DFT results

serpentine Co$_3$Si$_2$O$_5$(OH)$_4$ (#157) / r²SCAN+U+rVV10 / total magnetic moment: 0.00 μB per formula unit
SrCaAl (#62) / r2SCAN / total magnetic moment: 0.00 μB per formula unit
Tl4BaTe3 (P4/ncc) / r²SCAN+rVV10 / total magnetic moment: 0.00 μB per formula unit
scheelite-type HfGeO$_4$ / r²SCAN+rVV10 / total magnetic moment: 0.00 μB per formula unit
Co$_3$Si$_5$P (#164) / r2SCAN / total magnetic moment: 0.00 μB per formula unit
Cu$_2$CdSiSe$_2$S$_2$ (#31) / HSE06 / total magnetic moment: 0.00 μB per formula unit
Fe$_2$TiO$_5$ (#9) / r²SCAN+U / total magnetic moment: 0.00 μB per formula unit
LiFeS$_2$ (#12) / PBE / total magnetic moment: 0.00 μB per formula unit
NdScSi (#139) / PBEsol / total magnetic moment: 4.02 μB per formula unit
Co3NiCu2 (P4mm) / revTPSS (remark: another spin order may be lower) / total magnetic moment: 5.72 μB per formula unit
FePS$_3$ (#12) / rVV10 (remark: other calculations of this phase find no net moment) / total magnetic moment: 3.92 μB per formula unit
TiNbN (#123) / PBEsol / total magnetic moment: 0.00 μB per formula unit